DFT results

In3GaTe2Se2 in Cm / PBE+D3(BJ) / volume of the conventional unit cell: 496.6 Å³ / number of atoms in the cell: 16
Li2AuSb in F-43m / PBEsol / volume of the conventional unit cell (16 atoms): 277.3 Å³
GdTaB4 in P6/mmm / r2SCAN / volume of the conventional unit cell: 126.4 Å³ / number of formula units Z: 2
Nb5Ga13 in Cmmm / r2SCAN / volume of the conventional unit cell (36 atoms): 571.7 Å³ / volume per atom: 15.88 Å³
Ba2SrZr2SnO9 in Cmmm / r2SCAN / volume of the conventional unit cell (Z = 2): 431.6 Å³
HgMgSe2 in P3m1 / MACE-MPA-0 (machine-learned potential) / volume of the conventional unit cell (4 atoms): 116.3 Å³ / volume per atom: 29.07 Å³
TiTaO4 in Cmmm / PBEsol / volume of the conventional unit cell: 133.2 Å³ / number of atoms in the cell: 12 / volume per atom: 11.10 Å³
Cu2MgHfS4 in P-3m1 / PBEsol / volume of the conventional unit cell: 160.2 Å³ / number of atoms in the cell: 8 / volume per atom: 20.03 Å³
TiWIn6 in C2/m / PET-OMat-S (machine-learned potential) / volume of the conventional unit cell: 337.7 Å³ / number of atoms in the cell: 16
Al5GaSb6 in Cm / PBE / volume of the conventional unit cell: 725.1 Å³ / number of formula units Z: 2
PdIn7Se20 in P1 / r2SCAN+rVV10 / volume of the conventional unit cell (Z = 1): 780.1 Å³
KLiIrCl6 in P312 / PBEsol / volume of the conventional unit cell (Z = 1): 234.2 Å³
CsInO2 in R-3m / r2SCAN / volume of the conventional unit cell (hexagonal axes, Z = 3): 203.9 Å³
YZrCoNiAl in Pmm2 / r2SCAN / volume of the conventional unit cell (10 atoms): 171.5 Å³
LiCd24Be7Se32 in P-43m / r2SCAN+rVV10 / volume of the conventional unit cell (64 atoms): 1621 Å³ / volume per atom: 25.33 Å³
Cs2BiVO4(O2) in P212121 / r2SCAN / volume of the conventional unit cell (40 atoms): 855.6 Å³
InGaSb2 in P3m1 / MACE-MPA-0 (machine-learned potential) / volume of the conventional unit cell: 131.6 Å³ / number of formula units Z: 1
Sc2Fe2Zn in Immm / PET-OMat-S (machine-learned potential) / volume of the conventional unit cell: 160.1 Å³ / number of atoms in the cell: 10 / volume per atom: 16.01 Å³
silver antimony disulfide in Cc / r2SCAN / volume of the conventional unit cell: 369.3 Å³ / number of formula units Z: 4 / volume per atom: 23.08 Å³
CaSi3 in I4/mmm / r2SCAN / volume of the conventional unit cell (Z = 8): 593.3 Å³
Cd3S2Se in R3m / Stillinger-Weber (force field) / volume of the conventional unit cell (hexagonal axes): 927.2 Å³ / number of atoms in the cell: 36
HfTi3O8 in Immm / r2SCAN+D3(BJ)-ATM / volume of the conventional unit cell: 261.2 Å³ / number of atoms in the cell: 24
YAg(IO3)4 in Cc / r2SCAN+rVV10 / volume of the conventional unit cell: 2147 Å³ / number of atoms in the cell: 144 / volume per atom: 14.91 Å³
Ba8Ti3Nb4O24 in P-3m1 / r2SCANh / volume of the conventional unit cell (39 atoms): 532.0 Å³ / volume per atom: 13.64 Å³